Simulation summary

PBEsol predicts that NiB in Pm-3m has a unit cell volume of 15.48 Å³ and a number of formula units Z of 1.

PBEsol predicts that trigonal ordered Ga₀.₂₅Al₀.₇₅As in #156 has a unit cell volume (8 atoms) of 182.4 Å³.

r2SCAN+U gives orthorhombic Ba₂Cu₂CoAmO₇ in #47 a unit cell volume (13 atoms) of 176.2 Å³.

PBEsol gives cubic SrTiO3 in Pm-3m a unit cell volume of 59.27 Å³ and a number of atoms in the cell of 5.

N12 predicts that orthorhombic SrZnInAl₂ in #44 has a unit cell volume of 217.2 Å³ and a number of atoms in the cell of 10.

SevenNet-l3i5 (machine-learned potential) gives monoclinic Cd₂TaNbO₇ in #8 a unit cell volume of 354.2 Å³ and a number of atoms in the cell of 22.

HSE06 predicts that Nb2MoCo in P4/mmm has a unit cell volume of 62.87 Å³ and a number of formula units Z of 1.

r2SCAN+rVV10 predicts that LaDyO2Cl2 in Pmma has a unit cell volume (Z = 2) of 215.5 Å³.

r2SCAN+rVV10 gives trigonal Cd₅Te₄Se in #156 a unit cell volume of 666.8 Å³ and a number of formula units Z of 2.

r2SCAN+U predicts that monoclinic MnRh₂O₄ in #10 has a unit cell volume of 79.38 Å³, a number of atoms in the cell of 7 and a volume per atom of 11.34 Å³.

PET-OMAD-S (machine-learned potential) predicts that monoclinic TiNbN₂ in #12 has a unit cell volume of 238.1 Å³ and a number of atoms in the cell of 24.

HSE06 gives orthorhombic TaNb₃Mo₄ in #47 a unit cell volume of 131.8 Å³, a number of formula units Z of 1 and a volume per atom of 16.47 Å³.

r2SCAN+rVV10 gives monoclinic NaTl₃Cl₆ in #14 a unit cell volume (Z = 2) of 548.8 Å³ and a volume per atom of 27.44 Å³.

WC predicts that Sr2ZrTiO6 in Fm-3m has a unit cell volume (40 atoms) of 516.4 Å³.

r2SCAN+D4 gives SrCaNBr in P63mc a unit cell volume (8 atoms) of 177.4 Å³.

PBEsol gives rock-salt NaCl in Fm-3m a unit cell volume (8 atoms) of 179.7 Å³.

HSE06 predicts that BaSn2Te3 in P-3m1 has a unit cell volume (12 atoms) of 431.0 Å³ and a volume per atom of 35.92 Å³.

MACE-MPA-0 (machine-learned potential) predicts that orthorhombic LaY₂RhPd₂Si₃ in #38 has a unit cell volume (18 atoms) of 351.2 Å³.

PBEsol gives Ba2HfZrN4 in I-4 a unit cell volume of 299.7 Å³, a number of formula units Z of 2 and a volume per atom of 18.73 Å³.

LDA predicts that Ni3C in P6322 has a unit cell volume of 73.44 Å³, a number of atoms in the cell of 8 and a volume per atom of 9.181 Å³.

PBE gives hcp Ru in #194 a unit cell volume (2 atoms) of 27.63 Å³.

MACE-MPA-0 (machine-learned potential) gives tetragonal Pb₂RuNbO₆ in #123 a unit cell volume (10 atoms) of 135.3 Å³.

r²SCAN predicts that X2-Sc₂SiO₅ has a unit cell volume (64 atoms) of 754.5 Å³.

HSE12 predicts that monoclinic Cd₂VO₄ in #12 has a unit cell volume of 183.6 Å³ and a number of atoms in the cell of 14.

HSE06 predicts that stannite Cu₂HgSnS₄ has a unit cell volume of 345.8 Å³, a number of atoms in the cell of 16 and a volume per atom of 21.61 Å³.

SevenNet-l3i5 (machine-learned potential) gives tetragonal LaPt₄ in #139 a unit cell volume of 198.2 Å³, a number of formula units Z of 2 and a volume per atom of 19.82 Å³.

r2SCAN+rVV10 gives monoclinic Ca₃BiP in #11 a unit cell volume of 315.5 Å³ and a number of atoms in the cell of 10.

r²SCAN predicts that rhombohedral InNbO₃ in #160 has a unit cell volume (hexagonal axes, Z = 3) of 205.8 Å³.

r²SCAN predicts that AuReO4 in I41/a has a unit cell volume (24 atoms) of 338.4 Å³.

r²SCAN predicts that monoclinic Hf₂NbVO₈F₂ in #8 has a unit cell volume (28 atoms) of 455.6 Å³.

r²SCAN predicts that hexagonal Y₂Os₃Be in #194 has a unit cell volume of 205.4 Å³ and a number of formula units Z of 2.

r2SCAN+rVV10 gives orthorhombic SiHBr in #62 a unit cell volume (12 atoms) of 258.2 Å³.